[PBEsol] Fe2CrMgB4 (No. 47) (remark: other calculations of this phase find no net moment): magnetic moment = 2.06 μB per formula unit
[r2SCAN] AlAuHf (No. 62): total magnetization = 0.00 μB per formula unit
[r2SCAN] CsTbBeSe3 (Cmcm) (remark: 4f moments left out): total magnetic moment per formula unit = 0.00 μB
[r2SCAN] Sn3Ni2La3 (No. 63): magnetic moment per formula unit = 0.00 μB
[r2SCAN] TcCdCs2Br6 (No. 225): total spin moment per formula unit = 0.00 μB
[r2SCAN+U] NpLiCs2I6 (No. 166): magnetic moment per formula unit = 4.0 μB
[r2SCAN+U] V5O9B (No. 36): total magnetic moment per formula unit = 0.00 μB
[r2SCAN+rVV10] Ga2Lu2SrOS6 (No. 149): net moment = 0.00 μB/formula unit
[PBE] thorium diboride (No. 191): total magnetization = 0.00 μB per formula unit
[r2SCAN] VCsSe2O8 (No. 150) (remark: another spin order may be lower): net magnetic moment = 2.00 μB/formula unit
[TASK] CrCdGaF6 (P312) (remark: another spin order may be lower): total spin moment per formula unit = 3.00 μB
[r2SCAN] ZnMgSbN3 (No. 9): magnetic moment per formula unit = 0.00 μB
[v2-sregTM] Ni12Co3Fe (No. 123) (remark: another spin order may be lower): total magnetic moment per formula unit = 16.00 μB
[PBEsol] NiPt3 (No. 123): total spin moment = 1.52 μB per formula unit
[HSE06] TiTaO4 (P-421m) (remark: other calculations of this phase find no net moment): total magnetic moment = 1.00 μB per formula unit
[r2SCAN+rVV10] lithium zirconium nitride (No. 164): total spin moment = 0.00 μB/formula unit